First-principles data

| crystal | space group | theory | result |
|---|---|---|---|
| B₅P₃AsSb | R3m, no. 160 | GFN1-xTB (tight binding) | cell volume V (hexagonal axes, 30 atoms) 391.7 Å³ |
| AlB2-type lutetium diboride | - | PBEsol | unit cell volume 32.74 Å³; number of formula units Z 1 |
| Cs2Li3VO4 | Ibam | r²SCAN+U | unit-cell volume 607.6 Å³; number of atoms in the cell 40 |
| K2Mn3Cl8 | C2/m | r²SCAN+U+rVV10 | conventional cell volume (Z = 2) 695.0 Å³ |
| cubic boron arsenide | - | AFQMC | volume of the conventional unit cell 109.1 Å³; number of formula units Z 4 |
| MnCr₂Co₃ | C2/m, no. 12 | HSE06 | unit cell volume 122.5 Å³; number of formula units Z 2 |
| aluminum | - | PET-OMAD-S (machine-learned potential) | cell volume 64.72 Å³; number of atoms in the cell 4; volume per atom 16.18 Å³ |
| Co4As4Te3Se | R3 | HSE06 | conventional cell volume (hexagonal axes) 617.2 Å³; number of formula units Z 3 |
| Gd₄N₂Se₃ | C2/m, no. 12 | r²SCAN | unit cell volume (Z = 2) 425.0 Å³ |
| BiRhCl6 | C2 | PET-MAD-S 1.6+D3(BJ) (machine-learned potential) | unit cell volume 417.3 Å³; number of atoms in the cell 16 |
| GeO2 | C2 | MACE-MPA-0 (machine-learned potential) | conventional cell volume 411.6 Å³; number of atoms in the cell 24 |
| inverse perovskite Ba₃GeO | Pnma, no. 62 | PBEsol | unit cell volume (Z = 4) 595.9 Å³ |
| lithium aluminate | Cm, no. 8 | MACE-MPA-0 (machine-learned potential) | volume of the conventional unit cell (32 atoms) 384.8 Å³ |
| MgB2ZrO6 | R-3 | MACE-MPA-0 (machine-learned potential) | unit cell volume (hexagonal axes, 30 atoms) 309.1 Å³; volume per atom 10.30 Å³ |
| half-Heusler ScPtSb | F4̄3m, no. 216 | r²SCAN | unit cell volume 256.9 Å³; number of atoms in the cell 12 |
| Al₂SbP | P4̄m2, no. 115 | SevenNet-0 (machine-learned potential) | unit-cell volume (4 atoms) 99.08 Å³ |